DFT results

At the r²SCAN level, BaGe₂NbN₅ (space group P-62c, #190) shows a unit-cell volume of 268.7 Å³, a number of atoms in the cell of 18 and a volume per atom of 14.93 Å³.
According to r²SCAN+rVV10, NaBiTi₂O₆ (space group Amm2, #38) has a unit-cell volume of 467.2 Å³ and a number of atoms in the cell of 40.
At the GGA-PBEsol level, AgYSe₂ (space group P3m1, #156) shows a unit-cell volume of 106.5 Å³ and a number of formula units Z of 1.
According to r²SCAN+rVV10, C₆H₁₂Cl₂HgN₄O₃ (space group P-1, #2) has a unit-cell volume (56 atoms) of 575.9 Å³.
At the MACE-MPA-0 (machine-learned potential) level, Nb₄Ir₅ (space group I4/mmm, #139) shows a unit-cell volume (Z = 2) of 289.2 Å³ and a volume per atom of 16.07 Å³.
At the GGA-PBEsol level, Ti₄CrAlC₂ (space group P-6m2, #187) shows a unit-cell volume of 104.8 Å³ and a number of formula units Z of 1.
At the GGA-PBE level, MgCdPCl (space group Pmm2, #25) shows a unit-cell volume of 108.7 Å³ and a number of atoms in the cell of 4.
According to HSE06+D3(BJ), HfSnTe4 (space group P3m1) has a unit-cell volume (Z = 1) of 177.2 Å³.